Calculated properties

DFT-r2SCAN run on β-Ga₂O₃, magnesium substituting for gallium finished: transition level above valence band (0/-1) = 0.24 eV [experimental value: Ga2O3 (β, C2/m): defect level above the valence band = 1.05 eV (for Mg, acceptor, peak specific to Mg doping, approximate, PICTS)]
r2SCAN+rVV10 with HSE06 band edges run on I4/mmm K2HgO2(001) on F-43m GaAs(110) finished: valence offset (film less substrate) = 0.475 eV, conduction offset (film less substrate) = 2.46 eV
r2SCAN+U run on langasite-type Sr₃Fe₃SbSi₂O₁₄, for T = 300 K finished: frequency below which heat is carried (50%) = 77 cm-1, frequency below which heat is carried (90%) = 333 cm-1
r2SCAN+rVV10 run on RbBiZnSe₃ (rubidium bismuth zinc selenide) (P2₁/m, #11) finished: nearest neighbours (Zn–Se) = 2.44 Å, nearest neighbours (Bi–Se) = 2.76 Å, nearest neighbours (Rb–Se) = 3.45 Å
r2SCAN+rVV10 run on InGeSe (R3̄m, #166), small electron polaron (remark: no self-trapped carrier was found) finished: trapping energy = 0.00 eV
DFT-r2SCAN run on PuRu3C (Pm-3m) finished: volume = 14 Å³ per atom
DFT-r2SCAN run on Sr-Mg-Ga compound SrMg₂Ga₂ (I4/mmm, #139) finished: resistivity times mean free path along worst axis = 18.1 ×10⁻¹⁶ Ω m²
r2SCAN+rVV10 run on BaCeAuSe₂S (Cmcm, #63) finished: formation energy = -1.8 eV per atom
DFT-r2SCAN run on La4Cu2O (I4/mmm) finished: mean Bader charge (La) = 1.18 e, mean Bader charge (Cu) = -1.64 e, mean Bader charge (O) = -1.45 e
DFT-r2SCAN run on TlSb₄F₁₃ (I4̄, #82) finished: shear modulus = 9.3 GPa, Young's modulus = 24.4 GPa, Poisson ratio = 0.32, density = 5.20 g/cm³, hydrostatic bulk modulus = 21.4 GPa, universal anisotropy index = 1.3
DFT-r2SCAN run on MgNb₂O₆ (magnesium niobium oxide) (C2/m, #12) finished: field gradient Vzz (Mg) = -3.02 ×10²¹ V/m², field gradient's asymmetry (Mg) = 0.60, quadrupole coupling size (Mg) = 14.5 MHz, highest NQR line (Mg) = 4.11 MHz, field gradient Vzz (Nb) = 7.22 ×10²¹ V/m², field gradient's asymmetry (Nb) = 0.59
r2SCAN with HSE06 band edges run on Cu₂Ga₂TeS₃ (C2, #5), tellurium vacancy (remark: further charges may be stable) finished: zero phonon line (hole capture at charge -1) = 1.40 eV, relaxation energy (hole capture at charge -1) = 0.30 eV, mean phonon energy (hole capture at charge -1) = 21 meV, lower bound on the Huang Rhys factor (hole capture at charge -1) = 14.2, classical barrier to nonradiative capture (hole capture at charge -1) = 1.03 eV, emission peak if radiative (hole capture at charge -1) = 1.10 eV